Simulation summary

According to AM05, Mg₄SSe₃ in P3m1 has a unit cell volume of 208.0 Å³ and a number of atoms in the cell of 8.
At the r²SCAN level, La2MgMnNi8 in P-4m2 shows a unit cell volume (Z = 1) of 175.3 Å³.
According to r²SCAN, S (sulfur) in P3₁21 has a unit cell volume of 80.65 Å³ and a number of atoms in the cell of 3.
According to EAM (force field), Zr₄PdAg in Cmmm (remark: doubtful: it relaxed to a cell whose proportions differ from the given one's by over 8%) has a unit cell volume of 254.1 Å³ and a number of formula units Z of 2.
According to r2SCAN+rVV10, Zn₄Se₃S in Pm-3m has a unit cell volume of 143.4 Å³ and a number of formula units Z of 1.
At the r2SCAN+rVV10 level, RuSi₄P₄ in P1 shows a unit cell volume of 150.5 Å³ and a number of atoms in the cell of 9.
According to HSE, CsLaCdS₃ in Cmcm has a unit cell volume of 761.6 Å³ and a number of atoms in the cell of 24.
At the r²SCAN level, WTiCSi in R3m shows a unit cell volume (hexagonal axes) of 156.8 Å³ and a number of atoms in the cell of 12.
According to HSE06+D3, Na₂HfI₆ in R-3 has a unit cell volume (hexagonal axes) of 1056 Å³, a number of atoms in the cell of 27 and a volume per atom of 39.12 Å³.
According to GGA-PBEsol, InAlSe₃ in R32 has a unit cell volume (hexagonal axes, Z = 6) of 686.4 Å³ and a volume per atom of 22.88 Å³.
According to r2SCAN+U, LiTl₂MoF₆ in Fm-3m has a unit cell volume of 584.4 Å³ and a number of formula units Z of 4.
At the r²SCAN level, Nb₈Ta in I4/mmm shows a unit cell volume (Z = 2) of 324.1 Å³ and a volume per atom of 18.00 Å³.